Computed values

We ran r²SCAN + SOC on holes in argyrodite Li6O(PO4)Cl (remark: The holes are so heavy that they may hop rather than move in bands, which the calculation assumes) and found that its maximum PF/τ at 300 K is 3.0 ×10¹⁰ W/(m K² s), its maximum PF/τ at 600 K is 3.7 ×10¹⁰ W/(m K² s) and its maximum PF/τ at 900 K is 4.1 ×10¹⁰ W/(m K² s). When holes in NaCl-type strontium sulfide is calculated with HSE06 + SOC, the maximum PF/τ at 300 K is 10 ×10¹⁰ W/(m K² s), the maximum PF/τ at 600 K is 35 ×10¹⁰ W/(m K² s) and the maximum PF/τ at 900 K is 66 ×10¹⁰ W/(m K² s). We ran HSE06 + SOC on holes in AgZrF5 [Immm] and found that its maximum PF/τ at 300 K is 24 ×10¹⁰ W/(m K² s), its maximum PF/τ at 600 K is 30 ×10¹⁰ W/(m K² s) and its maximum PF/τ at 900 K is 26 ×10¹⁰ W/(m K² s). We ran r²SCAN + SOC on holes in rhombohedral SrBi2ZrO6 [R3, rhombohedral] (remark: The holes are so heavy that they may hop rather than move in bands, which the calculation assumes) and found that its maximum PF/τ at 300 K is 10 ×10¹⁰ W/(m K² s), its maximum PF/τ at 600 K is 7.4 ×10¹⁰ W/(m K² s) and its maximum PF/τ at 900 K is 6.0 ×10¹⁰ W/(m K² s). We ran r²SCAN + SOC on holes in β-quartz silica and found that its maximum PF/τ at 300 K is 31 ×10¹⁰ W/(m K² s), its maximum PF/τ at 600 K is 41 ×10¹⁰ W/(m K² s) and its maximum PF/τ at 900 K is 44 ×10¹⁰ W/(m K² s). We ran r²SCAN + SOC on holes in β-silicon carbide and found that its maximum PF/τ at 300 K is 31 ×10¹⁰ W/(m K² s), its maximum PF/τ at 600 K is 75 ×10¹⁰ W/(m K² s) and its maximum PF/τ at 900 K is 120 ×10¹⁰ W/(m K² s). We ran r²SCAN + SOC on holes in rhombohedral ordered Cd0.8Zn0.2Se [R3m, rhombohedral] (remark: The undoped crystal's own electrons and holes change the coefficient by 10 μV/K or more up to 10¹⁸ per cm³ at 900 K, and the second set's often at heavier doping and lower temperature too. Those values hang on the gap, and on giving electrons and holes the same relaxation time. r2SCAN usually makes a gap too narrow. HSE06 gives these bands a gap of 1.45 eV) and found that its maximum S²σ/τ at 300 K for abs(S) ≥ 100 μV/K is 4.1 ×10¹⁰ W/(m K² s) and its maximum S²σ/τ at 600 K for abs(S) ≥ 100 μV/K is 17 ×10¹⁰ W/(m K² s). When electrons in the conduction band of tetragonal Li4SrN2 [I41/amd, tetragonal] is calculated with r²SCAN + SOC, the maximum PF/τ at 600 K is 12 ×10¹⁰ W/(m K² s) and the maximum PF/τ at 900 K is 24 ×10¹⁰ W/(m K² s). When electrons in perovskite SrTaO2N [I4/mcm] is calculated with r²SCAN + SOC (remark: The undoped crystal's own electrons and holes change the coefficient by 10 μV/K or more up to 10¹⁸ per cm³ at 900 K, and the second set's often at heavier doping and lower temperature too. Those values hang on the gap, and on giving electrons and holes the same relaxation time. r2SCAN usually makes a gap too narrow. HSE06 gives these bands a gap of 1.94 eV), the maximum S²σ/τ at 300 K for abs(S) ≥ 100 μV/K is 23 ×10¹⁰ W/(m K² s). When holes in rhombohedral magnesium thioaluminate [R-3m, rhombohedral] is calculated with r²SCAN + SOC, the maximum PF/τ at 300 K is 10 ×10¹⁰ W/(m K² s), the maximum PF/τ at 600 K is 22 ×10¹⁰ W/(m K² s) and the maximum PF/τ at 900 K is 36 ×10¹⁰ W/(m K² s). When electrons in ScTaO4 [Pnc2] is calculated with HSE06 + SOC, the maximum S²σ/τ at 300 K for abs(S) ≥ 100 μV/K is 6.9 ×10¹⁰ W/(m K² s). We ran r²SCAN + SOC on holes in Cd2Sn2Sb3As [C2] (remark: The undoped crystal's own electrons and holes change the coefficient by 10 μV/K or more up to 10¹⁹ per cm³ at 300 K, up to 10¹⁹ at 600 K and up to 10²⁰ at 900 K, and the second set's often at heavier doping and lower temperature too. Those values, of which some even have their sign reversed, hang on the gap, and on giving electrons and holes the same relaxation time. r2SCAN usually makes a gap too narrow. HSE06 gives these bands a gap of 0.04 eV) and found that its maximum PF/τ at 300 K is 4.3 ×10¹⁰ W/(m K² s), its maximum PF/τ at 600 K is 17 ×10¹⁰ W/(m K² s) and its maximum PF/τ at 900 K is 33 ×10¹⁰ W/(m K² s). When holes in LiInSiO4 olivine is calculated with r²SCAN + SOC, the maximum PF/τ at 300 K is 17 ×10¹⁰ W/(m K² s), the maximum PF/τ at 600 K is 23 ×10¹⁰ W/(m K² s) and the maximum PF/τ at 900 K is 25 ×10¹⁰ W/(m K² s). We ran r²SCAN + SOC on electrons in CaZrGeO5 [P-1] and found that its maximum PF/τ at 300 K is 3.1 ×10¹⁰ W/(m K² s), its maximum PF/τ at 600 K is 8.1 ×10¹⁰ W/(m K² s) and its maximum PF/τ at 900 K is 14 ×10¹⁰ W/(m K² s). When electrons in the conduction band of rhombohedral Cu3NbTe3S [R3m, rhombohedral] is calculated with r²SCAN + SOC (remark: The undoped crystal's own electrons and holes change the coefficient by 10 μV/K or more up to 10¹⁸ per cm³ at 900 K, and the second set's often at heavier doping and lower temperature too. Those values hang on the gap, and on giving electrons and holes the same relaxation time. r2SCAN usually makes a gap too narrow. HSE06 gives these bands a gap of 1.39 eV), the maximum PF/τ at 300 K is 13 ×10¹⁰ W/(m K² s), the maximum PF/τ at 600 K is 27 ×10¹⁰ W/(m K² s) and the maximum PF/τ at 900 K is 34 ×10¹⁰ W/(m K² s). We ran HSE06 + SOC on holes in orthorhombic barium tungstate [Cmcm, orthorhombic] and found that its maximum PF/τ at 300 K is 27 ×10¹⁰ W/(m K² s), its maximum PF/τ at 600 K is 44 ×10¹⁰ W/(m K² s) and its maximum PF/τ at 900 K is 51 ×10¹⁰ W/(m K² s). When holes in orthorhombic BaTeS3 [Pnma, orthorhombic] is calculated with r²SCAN + SOC, the maximum PF/τ at 300 K is 13 ×10¹⁰ W/(m K² s), the maximum PF/τ at 600 K is 25 ×10¹⁰ W/(m K² s) and the maximum PF/τ at 900 K is 33 ×10¹⁰ W/(m K² s). We ran r²SCAN + SOC on holes in tetragonal Cd4BeTe5 [I-4, tetragonal] and found that its maximum PF/τ at 300 K is 5.9 ×10¹⁰ W/(m K² s), its maximum PF/τ at 600 K is 17 ×10¹⁰ W/(m K² s) and its maximum PF/τ at 900 K is 29 ×10¹⁰ W/(m K² s). When holes in monoclinic CuNb3O8 [P21/c, monoclinic] is calculated with r²SCAN + SOC (remark: The undoped crystal's own electrons and holes change the coefficient by 10 μV/K or more up to 10¹⁹ per cm³ at 600 K and up to 10²⁰ at 900 K, and the second set's often at heavier doping and lower temperature too. Those values, of which some even have their sign reversed, hang on the gap, and on giving electrons and holes the same relaxation time. r2SCAN usually makes a gap too narrow. HSE06 gives these bands a gap of 1.76 eV; The holes are so heavy that they may hop rather than move in bands, which the calculation assumes), the maximum PF/τ at 300 K is 5.7 ×10¹⁰ W/(m K² s) and the maximum PF/τ at 600 K is 5.5 ×10¹⁰ W/(m K² s). We ran r²SCAN + SOC on electrons in the conduction band of monoclinic AgGa5Te8 [C2, monoclinic] (remark: The undoped crystal's own electrons and holes change the coefficient by 10 μV/K or more up to 10¹⁹ per cm³ at 600 K and up to 10¹⁹ at 900 K, and the second set's often at heavier doping and lower temperature too. Those values hang on the gap, and on giving electrons and holes the same relaxation time. r2SCAN usually makes a gap too narrow. HSE06 gives these bands a gap of 0.56 eV) and found that its maximum PF/τ at 300 K is 2.9 ×10¹⁰ W/(m K² s), its maximum PF/τ at 600 K is 9.8 ×10¹⁰ W/(m K² s) and its maximum PF/τ at 900 K is 18 ×10¹⁰ W/(m K² s). When holes in cubic Zn4P6N12S [I-43m, cubic] is calculated with HSE06 + SOC, the maximum PF/τ at 300 K is 22 ×10¹⁰ W/(m K² s), the maximum PF/τ at 600 K is 32 ×10¹⁰ W/(m K² s) and the maximum PF/τ at 900 K is 35 ×10¹⁰ W/(m K² s). When electrons in Ba2CaBi2 [Cmc21] is calculated with r²SCAN + SOC (remark: The undoped crystal's own electrons and holes change the coefficient by 10 μV/K or more up to 10¹⁸ per cm³ at 900 K, and the second set's often at heavier doping and lower temperature too. Those values hang on the gap, and on giving electrons and holes the same relaxation time. r2SCAN usually makes a gap too narrow), the maximum PF/τ at 900 K is 20 ×10¹⁰ W/(m K² s). When holes in Rb2SrCr2O8 [R-3m] is calculated with r²SCAN + SOC, the maximum PF/τ at 300 K is 11 ×10¹⁰ W/(m K² s), the maximum PF/τ at 600 K is 18 ×10¹⁰ W/(m K² s) and the maximum PF/τ at 900 K is 19 ×10¹⁰ W/(m K² s). When electrons in the conduction band of rhombohedral silver nitrate [R3m, rhombohedral] is calculated with HSE06 + SOC, the maximum PF/τ at 300 K is 5.7 ×10¹⁰ W/(m K² s), the maximum PF/τ at 600 K is 17 ×10¹⁰ W/(m K² s) and the maximum PF/τ at 900 K is 31 ×10¹⁰ W/(m K² s).